Calculated properties

crystal & symmetry & system & theory & remark & result \\
\hline
Sc$_{2}$NbNi$_{9}$ & P4/mmm, No. 123 & - & r2SCAN & - & ΔE$_{f}$ -0.4 eV atom⁻¹ \\
Y$_{4}$MgZn & P4/mmm, No. 123 & - & r2SCAN & - & shear modulus 28.4 GPa; Young's modulus 70.9 GPa; Poisson coefficient 0.25; crystallographic density D$_{x}$ 4.39 g/cm^3; incompressibility K 46.4 GPa; universal anisotropy index (5G_V/G$_{R}$ + K$_{V}$/K$_{R}$ − 6) 1.3 \\
KTlRhF$_{6}$ & P312, No. 149 & - & HSE06 & - & theoretical band gap 0.8 eV \\
BiMgInCl$_{6}$ & P-31c, No. 163 & - & r²SCAN+rVV10 & - & bulk-to-shear modulus ratio 3.37; longitudinal elastic wave velocity (v$_{l}$) 2.84 km s⁻¹; transverse sound velocity 1.31 km s⁻¹; Debye velocity 1.47 km s⁻¹; Debye temperature θ$_{D}$ 142 K; lower limit of lattice thermal conductivity 0.32 W/(m K) \\
BaPd$_{2}$In$_{2}$ & P4/nmm, No. 129 & - & r2SCAN & - & ω$_{p}$ 4.21 eV; rms band velocity at the Fermi level 5.64 ×10⁵ m/s; ρ$_{0λ}$ product 16.7 ×10⁻¹⁶ Ω m²; ω$_{p}$,min 3.00 eV; plasma frequency along the direction where it is highest 4.70 eV; figure of merit ρλ along the optimal transport axis 13.1 ×10⁻¹⁶ Ω m² \\
Sr$_{2}$Pd$_{3}$Sb$_{2}$As & Immm, No. 71 & - & r2SCAN & - & V$_{zz}$(As) 17.7 ×10²¹ V/m²; EFG asymmetry (As) 0.30; absolute value of the nuclear quadrupole coupling constant of arsenic 133 MHz; highest As NQR frequency 67.6 MHz \\
Rb$_{3}$TeO$_{4}$F & P-43m, No. 215 & - & r2SCAN & - & stiffness coefficient c$_{11}$ 36.8 GPa; stiffness coefficient c$_{12}$ 22.8 GPa; stiffness coefficient c$_{44}$ 14.8 GPa \\
Sr$_{3}$MnSn$_{2}$O$_{9}$(10-12) surface & P-3m1, No. 164 & outermost layer a half layer of O, subsurface Sr$_{3}$MnSn$_{2}$O$_{3}$ & r²SCAN+U & - & theoretical E$_{g}$,surf 1.28 eV \\
K2NiF4-type barium orthostannate(110) surface & - & outermost layer a half layer of O, subsurface Ba$_{2}$SnO$_{2}$ & r2SCAN & - & outward displacement of the outermost O atoms relative to the slab centre -0.33 Å \\
indium phosphide & - & Zr hopping between interstitial positions, net charge +4 & HSE06 & - & migration barrier in all three dimensions 2.50 eV \\
HfAuZn2 & Cmcm & - & r2SCAN & - & smallest zinc–zinc separation d$_{min}$ 2.44 Å; minimum Au–Zn interatomic distance 2.58 Å; minimum Hf–Au interatomic distance 2.84 Å \\
K2TiBr4I2 & C2/m & at 6 GPa & MVS & - & hole effective mass (harmonic mean over directions) 0.769 m_e; median photon energy of the optical transitions 4.217 eV \\
NpCu4Al8 & I4/mmm & - & r2SCAN & - & n(Al 3p) per atom summed over filled states 2.3; centre of gravity of the occupied Al 3p states with respect to the Fermi energy -4.32 eV \\
Hf$_{3}$NiIr$_{2}$ZnGa$_{2}$ & Amm2, No. 38 & - & r2SCAN & - & V$_{zz}$(Ni) 3.68 ×10²¹ V/m²; EFG asymmetry (Ni) 0.51; absolute value of the nuclear quadrupole coupling constant of nickel 14.4 MHz; highest Ni NQR frequency 7.53 MHz; V$_{zz}$(Zn) 2.56 ×10²¹ V/m²; EFG asymmetry (Zn) 0.35 \\
zircon-type dysprosium arsenate & - & - & r2SCAN & - & specific isochoric heat capacity c$_{v}$ at T = 298 K 0.365 J/(g K) \\
CuAg$_{2}$Zn$_{9}$ & P-1, No. 2 & - & r2SCAN & - & n(Cu 3d) per atom summed over filled states 9.8; centre of gravity of the occupied Cu 3d states with respect to the Fermi energy -3.43 eV; n(Ag 4d) per atom summed over filled states 9.9; centre of gravity of the occupied Ag 4d states with respect to the Fermi energy -5.41 eV; n(Zn 3d) per atom summed over filled states 10; centre of gravity of the occupied Zn 3d states with respect to the Fermi energy -7.86 eV \\
BaPt$_{4}$As$_{6}$ & C2/c, No. 15 & - & r²SCAN with spin–orbit coupling & The undoped crystal's own electrons and holes change the coefficient by 10 μV/K or more up to 10¹⁸ per cm³ at 600 K and up to 10¹⁹ at 900 K, and the second set's often at heavier doping and lower temperature too. Those values, of which some even have their sign reversed, hang on the gap, and on giving electrons and holes the same relaxation time. r2SCAN usually makes a gap too narrow. HSE06 gives these bands a gap of 0.64 eV & intrinsic conductivity per unit relaxation time (σ/τ) at T = 300 K 0.00041 ×10¹⁸ per Ω m s; intrinsic conductivity per unit relaxation time (σ/τ) at T = 600 K 0.089 ×10¹⁸ per Ω m s; intrinsic conductivity per unit relaxation time (σ/τ) at T = 900 K 0.70 ×10¹⁸ per Ω m s \\
Ca4PbTe5 & I4/mmm & +1.8% shear strain between [100] and [001] & HSE06 & - & lowest q = 0 optical phonon frequency ν$_{opt}$ (minus sign if imaginary) 28.83 1/cm \\
BaAlGeF & P4/nmm, No. 129 & - & HSE06 with spin–orbit coupling & - & undoped electrical conductivity over relaxation time along the a axis at 300 K 57 ×10¹⁸ per Ω m s; undoped electrical conductivity over relaxation time along the a axis at 600 K 66 ×10¹⁸ per Ω m s; undoped electrical conductivity over relaxation time along the a axis at 900 K 72 ×10¹⁸ per Ω m s \\
Sr3Sc2O5Br2 & I4/mmm & - & HSE06+D3 & - & volume 17 A^3/atom \\
amorphous Zr63Si29Y8 oxide & - & - & r²SCAN+rVV10 & a learned potential made the glass & Cahill-Pohl minimum thermal conductivity at 300 K 1.1 W/(m K); glass-limit thermal conductivity from Cahill's formula for T ≫ Θ$_{D}$ 1.2 W/(m K); compressional wave velocity 5.88 km s⁻¹; transverse sound velocity v$_{t}$ 3.15 km s⁻¹ \\
Br$_{2}$ICl & C2/m, No. 12 & (001) in-plane biaxial strain of +3%, no out-of-plane cell relaxation & r²SCAN+D3(BJ) & doubtful: it relaxed to a cell whose proportions differ from the given one's by over 8%; without LO-TO splitting & highest phonon wavenumber at q = 0 (without LO–TO splitting) 260 1/cm \\
HfGeTe$_{4}$ & Cmc2$_{1}$, No. 36 & - & r²SCAN+rVV10 & - & bulk modulus B 29 GPa \\
TbRe$_{2}$SiC & Cmcm, No. 63 & - & r2SCAN & - & ΔE$_{f}$ -0.6 eV atom⁻¹ \\
Cr$_{3}$Al$_{2}$B$_{2}$ & Cmmm, No. 65 & - & r2SCAN & - & stiffness coefficient c$_{44}$ 156 GPa; stiffness coefficient c$_{55}$ 173 GPa; stiffness coefficient c$_{66}$ 158 GPa \\
Sn5Se4 & P21/c & - & r²SCAN+rVV10 & - & linear pressure coefficient of E$_{g}$ -284 meV/GPa; theoretical volumetric deformation potential of the energy gap 7.36 eV; theoretical derivative of the smallest direct gap with respect to ln V 6.27 eV; incompressibility K 25.9 GPa \\
CeYO$_{2}$Br$_{2}$ & P4mm, No. 99 & - & r²SCAN+rVV10 & - & ΔE$_{f}$ -3.2 eV atom⁻¹ \\
DyMn$_{2}$GeSi & I4mm, No. 107 & in the LaMn$_{2}$GeSi lattice & SevenNet-0 (machine-learned potential) & - & lowest q = 0 optical phonon frequency ν$_{opt}$ (minus sign if imaginary) 88.13 1/cm \\
BaAg$_{2}$SnSe$_{3}$Te & P1, No. 1 & -1% equibiaxial strain in (001) & PBEsol & - & strain-induced change in total energy 0.868 meV atom⁻¹; mean in-plane stress (negative in compression) -0.457 GPa \\
GdPt2Si2 & P4/nmm & - & r2SCAN & - & root-mean-square displacement of Gd along one axis at 298 K 0.076 Å; root-mean-square displacement of Pt along one axis at 298 K 0.081 Å; root-mean-square displacement of Si along one axis at 298 K 0.079 Å \\
Sr$_{6}$Ga$_{2}$RuO$_{12}$ & C2/m, No. 12 & - & r2SCAN & - & mean Sr Bader volume 16.4 Å^3; mean Ga Bader volume 6.7 Å^3; mean Ru Bader volume 9.1 Å^3; mean O Bader volume 13.7 Å^3 \\
Y$_{2}$CoCrO$_{6}$ & R-3, No. 148 & - & WC & - & maximum spin magnetic moment on a single atom 2.441 Bohr magnetons \\